Hf<sub>2</sub>Al<sub>3</sub> [P4/m, no. 83] | r2SCAN | imaginary part of the dielectric constant due to interband transitions at 3 eV 16 | imaginary part of the dielectric constant due to interband transitions at 5 eV 11
Ni<sub>2</sub>ZnSi<sub>2</sub> [P-3m1, no. 164] | r2SCAN | imaginary part of the dielectric constant due to interband transitions at 0.5 eV 20 | imaginary part of the dielectric constant due to interband transitions at 0.75 eV 15 | imaginary part of the dielectric constant due to interband transitions at 1 eV 13 | imaginary part of the dielectric constant due to interband transitions at 1.25 eV 10 | imaginary part of the dielectric constant due to interband transitions at 1.5 eV 14 | imaginary part of the dielectric constant due to interband transitions at 2 eV 17
LaMg<sub>2</sub>Ge<sub>2</sub> [P4/mmm, no. 123] | r2SCAN | imaginary part of the dielectric constant due to interband transitions at 0.5 eV 32 | imaginary part of the dielectric constant due to interband transitions at 0.75 eV 23 | imaginary part of the dielectric constant due to interband transitions at 1 eV 16 | imaginary part of the dielectric constant due to interband transitions at 1.25 eV 16 | imaginary part of the dielectric constant due to interband transitions at 1.5 eV 17 | imaginary part of the dielectric constant due to interband transitions at 2 eV 24
AgZn<sub>8</sub>Ga<sub>2</sub> [C2/m, no. 12] | r2SCAN | imaginary part of the dielectric constant due to interband transitions at 0.5 eV 156 | imaginary part of the dielectric constant due to interband transitions at 0.75 eV 84 | imaginary part of the dielectric constant due to interband transitions at 1 eV 69 | imaginary part of the dielectric constant due to interband transitions at 1.25 eV 52 | imaginary part of the dielectric constant due to interband transitions at 1.5 eV 38 | imaginary part of the dielectric constant due to interband transitions at 2 eV 23